HSEsol run on Zn2MoO4(TeO3) (P2_1) finished: unit cell volume = 306.5 Å³, number of formula units Z = 2
GFN1-xTB (tight binding) run on SnSi5N8 (Pm) finished: unit cell volume = 161.9 Å³, number of formula units Z = 1
MACE-MPA-0+D3(BJ) (machine-learned potential) run on ordered Mg0.5Cd0.5Cl2 (P2/c) finished: unit cell volume (12 atoms) = 277.8 Å³
DFT (PBEsol) run on HfZr2VSe8 (Amm2) finished: unit cell volume (Z = 2) = 600.7 Å³
r2SCAN0 run on hcp Ru (P63/mmc) finished: unit cell volume (2 atoms) = 26.10 Å³
r2SCAN+rVV10 run on Cs2HgSnS4 (P-1) finished: unit cell volume (Z = 2) = 533.3 Å³
SevenNet-l3i5 (machine-learned potential) run on TiZr2Zn (R-3m) finished: unit cell volume (hexagonal axes) = 237.1 Å³, number of formula units Z = 3
r2SCAN+rVV10 run on Gd2Os (P-3m1) finished: unit cell volume = 84.45 Å³, number of formula units Z = 1, volume per atom = 28.15 Å³
DFT (PBEsol) run on MnRe3Ga4Si4 (I4mm) finished: unit cell volume (Z = 2) = 317.4 Å³
DFT (PBE) run on TiWO5 (Pmn21) finished: unit cell volume (Z = 2) = 188.3 Å³
MACE-MPA-0 (machine-learned potential) run on B4C2SeS (I-4) finished: unit cell volume = 156.0 Å³, number of formula units Z = 2
vdW-DF2 run on fluorite-type silica (Fm-3m) finished: unit cell volume = 100.9 Å³, number of formula units Z = 4
r2SCAN meta-GGA run on Mg5CuSn3 (P3m1) finished: unit cell volume (Z = 1) = 219.6 Å³
r2SCAN+rVV10 run on Li2IrSb (F-43m) finished: unit cell volume (Z = 4) = 238.7 Å³
r2SCAN+rVV10 run on sodium stannate (C2/c) finished: unit cell volume (Z = 8) = 569.3 Å³, volume per atom = 11.86 Å³
r2SCAN meta-GGA run on rhodium oxyhydroxide (Pmn2_1) finished: unit cell volume (8 atoms) = 66.00 Å³